Formula & Space group & Theory & Result \\
\hline
YbAu3 & Pmmn, orthorhombic & DFT (r2SCAN) & interband contribution to ε2 at 3 eV 6.3; interband contribution to ε2 at 5 eV 5.8 \\
SrRu4Bi12 & Im-3, cubic & r2SCAN+rVV10 & interband contribution to ε2 at 0.5 eV 24; interband contribution to ε2 at 0.75 eV 14; interband contribution to ε2 at 1 eV 19; interband contribution to ε2 at 1.25 eV 20; interband contribution to ε2 at 1.5 eV 32; interband contribution to ε2 at 2 eV 35 \\
Sc4IrGe8 & Pmm2 & DFT (r2SCAN) & interband contribution to ε2 at 3 eV 17; interband contribution to ε2 at 5 eV 9.0 \\
MgTiIrPt & I-4m2, tetragonal & DFT (r2SCAN) & interband contribution to ε2 at 3 eV 21; interband contribution to ε2 at 5 eV 9.8 \\
Ba2Pd6CuP & R-3m & DFT (r2SCAN) & interband contribution to ε2 at 3 eV 10; interband contribution to ε2 at 5 eV 5.3 \\
MgAg2Ga & P63/mmc, hexagonal & DFT (r2SCAN) & interband contribution to ε2 at 3 eV 14; interband contribution to ε2 at 5 eV 2.9 \\
Zr4IrGa & I422, tetragonal & DFT (r2SCAN) & interband contribution to ε2 at 3 eV 14; interband contribution to ε2 at 5 eV 9.7 \\
LaHfRh2 & P4/mmm, tetragonal & DFT (r2SCAN) & interband contribution to ε2 at 3 eV 10; interband contribution to ε2 at 5 eV 11 \\
Ti5Si2As & I4/mcm, tetragonal & DFT (r2SCAN) & interband contribution to ε2 at 0.5 eV 71; interband contribution to ε2 at 0.75 eV 35; interband contribution to ε2 at 1 eV 29; interband contribution to ε2 at 1.25 eV 23; interband contribution to ε2 at 1.5 eV 21; interband contribution to ε2 at 2 eV 17 \\
BaMg5Al2 & Immm, orthorhombic & DFT (r2SCAN) & interband contribution to ε2 at 0.5 eV 36; interband contribution to ε2 at 0.75 eV 26; interband contribution to ε2 at 1 eV 16; interband contribution to ε2 at 1.25 eV 28; interband contribution to ε2 at 1.5 eV 36; interband contribution to ε2 at 2 eV 29 \\
IrPdZnIn & F-43m, cubic & DFT (r2SCAN) & interband contribution to ε2 at 3 eV 8.0; interband contribution to ε2 at 5 eV 6.5 \\
Ba3Ag3Ga8 & Immm, orthorhombic & DFT (r2SCAN) & interband contribution to ε2 at 0.5 eV 40; interband contribution to ε2 at 0.75 eV 35; interband contribution to ε2 at 1 eV 27; interband contribution to ε2 at 1.25 eV 29; interband contribution to ε2 at 1.5 eV 29; interband contribution to ε2 at 2 eV 24 \\
WPd6Ga & P4/mmm, tetragonal & DFT (r2SCAN) & interband contribution to ε2 at 0.5 eV 34; interband contribution to ε2 at 0.75 eV 33; interband contribution to ε2 at 1 eV 48; interband contribution to ε2 at 1.25 eV 50; interband contribution to ε2 at 1.5 eV 39; interband contribution to ε2 at 2 eV 37 \\
Ag6InSb & Pmm2, orthorhombic & DFT (r2SCAN) & interband contribution to ε2 at 0.5 eV 72; interband contribution to ε2 at 0.75 eV 38; interband contribution to ε2 at 1 eV 27; interband contribution to ε2 at 1.25 eV 32; interband contribution to ε2 at 1.5 eV 28; interband contribution to ε2 at 2 eV 21 \\
In4Sn5 & C2/m, monoclinic & DFT (r2SCAN) & interband contribution to ε2 at 0.5 eV 145; interband contribution to ε2 at 0.75 eV 84; interband contribution to ε2 at 1 eV 54; interband contribution to ε2 at 1.25 eV 45; interband contribution to ε2 at 1.5 eV 42; interband contribution to ε2 at 2 eV 32 \\
BaPtPb3 & I4mm, tetragonal & DFT (r2SCAN) & interband contribution to ε2 at 3 eV 13; interband contribution to ε2 at 5 eV 6.3 \\
Ba3Sn2N2 & P21/m, monoclinic & r2SCAN+rVV10 & interband contribution to ε2 at 0.5 eV 2.8; interband contribution to ε2 at 0.75 eV 0.98; interband contribution to ε2 at 1 eV 1.7; interband contribution to ε2 at 1.25 eV 2.3; interband contribution to ε2 at 1.5 eV 3.4; interband contribution to ε2 at 2 eV 8.1 \\
DyNiB4 & I4/mmm, tetragonal & DFT (r2SCAN) & interband contribution to ε2 at 0.5 eV 46; interband contribution to ε2 at 0.75 eV 40; interband contribution to ε2 at 1 eV 22; interband contribution to ε2 at 1.25 eV 22; interband contribution to ε2 at 1.5 eV 21; interband contribution to ε2 at 2 eV 17 \\
ScWIr6 & P4/mmm & DFT (r2SCAN) & interband contribution to ε2 at 3 eV 29; interband contribution to ε2 at 5 eV 12 \\
CrCu4Sn & F-43m & DFT (r2SCAN) & interband contribution to ε2 at 3 eV 12; interband contribution to ε2 at 5 eV 8.1 \\
Zr4Ga5Al & P4/m, tetragonal & DFT (r2SCAN) & interband contribution to ε2 at 0.5 eV 57; interband contribution to ε2 at 0.75 eV 41; interband contribution to ε2 at 1 eV 29; interband contribution to ε2 at 1.25 eV 24; interband contribution to ε2 at 1.5 eV 25; interband contribution to ε2 at 2 eV 21 \\
CeSbN & P4/nmm, tetragonal & DFT (r2SCAN) & interband contribution to ε2 at 3 eV 8.8; interband contribution to ε2 at 5 eV 6.8 \\
Sc6GaAl & P4/mmm, tetragonal & DFT (r2SCAN) & interband contribution to ε2 at 0.5 eV 49; interband contribution to ε2 at 0.75 eV 36; interband contribution to ε2 at 1 eV 29; interband contribution to ε2 at 1.25 eV 35; interband contribution to ε2 at 1.5 eV 32; interband contribution to ε2 at 2 eV 17 \\
YMgRh & P-62m, hexagonal & DFT (r2SCAN) & interband contribution to ε2 at 0.5 eV 46; interband contribution to ε2 at 0.75 eV 47; interband contribution to ε2 at 1 eV 45; interband contribution to ε2 at 1.25 eV 43; interband contribution to ε2 at 1.5 eV 24; interband contribution to ε2 at 2 eV 17 \\